Calculated properties

When SrIrSiO6 (P312) is calculated with r2SCAN, the ab-plane hole mass is 11 m₀ and the hole effective mass along the c axis is 31 m₀.
We ran r2SCAN on Sc$_{8}$C$_{3}$O (R$\bar{3}$m, rhombohedral) and found that its density of states at the Fermi energy is 0.49 per eV per atom.
We ran r2SCAN on PdSr$_{2}$Na$_{3}$O$_{6}$ (C2/m, monoclinic) and found that its cell volume per atom is 14.0 A^3/atom.
We ran r2SCAN on half-Heusler NiTiSb and found that its 11 component of the elastic stiffness tensor in Voigt notation is 219 GPa, its 12 component of the elastic stiffness tensor in Voigt notation is 87.7 GPa and its 44 component of the elastic stiffness tensor in Voigt notation is 65.5 GPa.
We ran r2SCAN on Zn$_{3}$CdO$_{4}$ (Pmn2$_{1}$, orthorhombic) and found that its mean force-constant self-term for Cd is 155 N/m, its mean force-constant self-term for Zn is 172 N/m and its mean force-constant self-term for O is 189 N/m.
When full-Heusler NbFe2Al (Fm-3m) (+1% biaxial strain in the (110) plane) is calculated with OFR2, the strain energy is 3.237 meV atom⁻¹ and the average in-plane normal stress (+ tensile, − compressive) is 4.521 GPa.
We ran r2SCAN+U on UK$_{3}$Cl$_{6}$ (P2$_{1}$/c, monoclinic) and found that its average Bader charge of K is 0.87 e, its average Bader charge of U is 2.13 e and its average Bader charge of Cl is -0.79 e.
We ran r2SCAN+rVV10 on AgTl$_{2}$BrCl$_{2}$ (Cmcm, orthorhombic) and found that its average atomic basin volume of thallium from Bader analysis is 33.5 Å3, its average atomic basin volume of silver from Bader analysis is 23.0 Å3, its average atomic basin volume of bromine from Bader analysis is 35.8 Å3 and its average atomic basin volume of chlorine from Bader analysis is 30.4 Å3.
We ran r2SCAN on In$_{3}$Y$_{10}$As$_{3}$ (P$\bar{6}$2m, hexagonal) and found that its magnetic moment at the As site is -0.03 Bohr magnetons.
When Ga$_{2}$AuCu$_{5}$ (I4/mmm, tetragonal) is calculated with r2SCAN, the shear modulus G is 37.6 GPa, the elastic modulus (E) is 104 GPa, the Poisson's ratio ν is 0.38, the ρ$_{calc}$ is 10.4 g/cm³, the B is 147 GPa and the universal anisotropy factor A$_{U}$ is 4.5.
When Pb$_{3}$SrO$_{4}$ (I4mm, tetragonal) is calculated with rVV10, the harmonic mean of the directional hole effective masses is 1.594 m₀ and the Γ-point frequency of the computational cell's topmost phonon branch is 435.5 cm⁻¹.
When TiCs$_{2}$Te$_{3}$ (Cmcm, orthorhombic) is calculated with r2SCAN+rVV10, the ΔH$_{f}$ is -1.15 eV/atom.
We ran r2SCAN+U on YbPuSi2O7 (C2) and found that its calculated minimum direct band gap is 0.05 eV and its calculated E$_{g}$ (with SOC) is 0.00 eV.
We ran r2SCAN+rVV10 on Bi$_{5}$Ba$_{4}$As$_{2}$ (P2/m, monoclinic) and found that its ΔH$_{f}$ is -0.90 eV/atom.
We ran r2SCAN+rVV10 on PdCs$_{2}$BrCl$_{5}$ (I4mm, tetragonal) and found that its NN Pd–Cl separation is 2.34 Å, its NN Pd–Br separation is 2.47 Å and its NN Cs–Cl separation is 3.59 Å.
We ran r2SCAN on the (221) cuprite red copper oxide surface and found that its γ$_{surf}$ is 1.00 J/m2.
When Sr2OTe (Cmcm) is calculated with r2SCAN+rVV10 shifted to the HSE06 gap, the refractive index for 589 nm light polarised parallel to the a-axis is 2.28, the index of refraction along b at a wavelength of 589 nm is 2.26 and the n$_{c}$(589 nm) is 2.31.
When CuAu-ordered CuInTe2 (P-4m2) is calculated with r2SCAN and r2SCAN+rVV10, the electronic part of the relative permittivity (ε$_{el}$) is 11.8, the ionic part of the relative permittivity is 2.25, the refr. index is 3.44, the n$_{max}$ − n$_{min}$ is 0.125, the below-bandgap Fresnel reflectance is 0.302 and the electronic polarizability is 22.3 Å³ per formula unit. As measured, CuInTe2 (chalcopyrite, I-42d) has an electronic permittivity of 9.2 and a refractive index of 3.4.
When B1 baria is calculated with r2SCAN, the VBM shift per unit temperature at 300 K excluding lattice expansion is 0.25 meV/K, the zero-point renormalization of the valence band maximum at fixed lattice parameters is 189 meV and the phonon-induced shift of the valence band top at T = 300 K in a fixed cell is 224 meV.
We ran r2SCAN on GdRu2Ge2 (I4/mmm) and found that its PDOS(E$_{F}$) of gadolinium 5d orbitals per eV per atom of Gd is 0.55, its PDOS(E$_{F}$) of gadolinium 4f orbitals per eV per atom of Gd is 0.033, its PDOS(E$_{F}$) of ruthenium 4d orbitals per eV per atom of Ru is 0.61, its PDOS(E$_{F}$) of germanium 4s orbitals per eV per atom of Ge is 0.034 and its PDOS(E$_{F}$) of germanium 4p orbitals per eV per atom of Ge is 0.18.
When TaHfN$_{2}$ (P4/mmm, tetragonal) is calculated with r2SCAN, the incompressibility is 315 GPa.
When monoclinic Y$_{2}$SiO$_{5}$(11$\bar{1}$)/orthorhombic RbO(011) is calculated with r2SCAN+rVV10, the work of separation (WoS) is 0.890 J/m2, the smallest cross-interface atomic separation is 2.15 Å and the interfacial dipole is 2.08 eV.
We ran r2SCAN+U shifted to the HSE06 gap on NiMoO(PO4)2 (Pnma) and found that its calculated blueshift of the absorption onset from the bandgap is 0.13 eV, its α$_{dir}$(589 nm) is 0.00 per μm and its ideal solar conversion efficiency of a 0.5 micron thick PV cell without phonon-assisted absorption is 12.7 %.
We ran r2SCAN on LuNbO4 (P2/c) and found that its incompressibility is 166 GPa.
We ran r2SCAN on Ir$_{3}$HfY$_{2}$ (P4/mmm, tetragonal) and found that its cell volume per atom is 19.1 A^3/atom.
When As substituting for Fe in hcp Fe (P63/mmc) (1 in 36) is calculated with PBEsol+DMFT, the max. long-lived d moment (PM state) is 1.728 Bohr magnetons and the largest equal-time local magnetic moment of any d shell is 2.392 Bohr magnetons.
We ran r2SCAN+rVV10 on BaCa2MgTe4 (Cmcm) and found that its conduction-band effective mass is 0.41 m₀.
We ran LDA on the (11$\bar{2}$0) CaBa$_{3}$ surface (P$\bar{6}$m2, hexagonal) (film thickness 6.3 Å) (remark: doubtful: a label or description may not fit the structure that was computed) and found that its vacuum work function is 2.53 eV.
We ran r2SCAN on InAu$_{4}$Zr$_{5}$ (P4/mmm, tetragonal) and found that its In 5p orbital occupancy per atom is 2.3 and its centroid of the occupied In 5p PDOS (E$_{F}$ = 0) is -2.77 eV.
We ran r2SCAN+U on Ni$_{2}$Na$_{2}$B$_{12}$O$_{21}$ (C2/c, monoclinic) and found that its ΔH$_{f}$ is -2.52 eV/atom.
We ran MACE-MPA-0 (machine-learned potential) on La$_{2}$Y$_{2}$O (P4/mmm, tetragonal) and found that its cell volume per atom is 26.4 A^3/atom.
When AuIrCa$_{4}$ (C2/c, monoclinic) is calculated with r2SCAN, the incompressibility is 37 GPa.